| Crystal | Symmetry | System | Method | Remark | Result | experiment |
|---|---|---|---|---|---|---|
| CdK4P2 | R-3m, No. 166 | - | r²SCAN | - | electronic permittivity 4.46 | - |
| Cl13CsLi4Pb2 | P-1, No. 2 | - | r2SCAN+rVV10 | - | density 3.55 g/cm³; energy above competing phases 42 meV/atom; cohesive energy 3.07 eV/atom | - |
| GST124 | R3m, No. 160 | 2D slab, 2 layers thick | LDA | - | cleavage energy 0.4 J/m2 | - |
| BKS6Si2 | P1, No. 1 | - | HSE06 | - | calculated least direct gap 4.25 eV | - |
| disilicon dinitride oxide | C2/c, No. 15 | ISPIN = 1 | r²SCAN | - | formation energy -1.5 eV/atom | Si2ON2 (sinoite, Cmc21): formation enthalpy = -925 kJ/mol (298.15 K) |
| LiF | R3m | - | r²SCAN | - | calculated band gap 8.6 eV | LiF (Fm-3m): band gap = 14.0 eV (approximate value) |
| BrClCo | Cc, No. 9 | - | r²SCAN | - | largest atomic moment 2.44 μB; magnetisation 0.00 T; lead of parallel spins over the best other order -34 meV per magnetic atom | - |
| erbium niobate | I41/amd, No. 141 | - | r²SCAN | 4f moments left out | net magnetic moment 0.0 μB/atom | - |
| B2 AuGd | - | - | r²SCAN | - | net magnetic moment 0.0 μB/atom | - |
| AlBP2 | R3m | +2% uniaxial strain along [11-20] | HSE06 | - | calculated band gap 1.1 eV | - |
| potassium peroxide | Immm, No. 71 | - | evGW0 from PBE | - | least direct gap by evGW0 5.67 eV | - |
| BiCl6Cs2Tl | R-3, No. 148 | - | r2SCAN+rVV10 | - | volume 35 Å³/atom | - |
| CrCs2F6Rb | Fm-3m, No. 225 | - | r²SCAN | - | density 4.46 g/cm³; energy above competing phases -29 meV/atom; cohesive energy 4.24 eV/atom | - |
| ordered Zr0.75Ti0.25N | Pm-3m, No. 221 | - | LDA | doubtful: it includes the strain energy of another functional's geometry | formation energy -2.1 eV/atom | - |
| Br2Sn2Te | P-3m1, No. 164 | - | r2SCAN+rVV10 | - | volume 33 Å³/atom | - |
| BaNiO2 | Cmcm, No. 63 | - | r2SCAN+U | - | formation energy -2.0 eV/atom | - |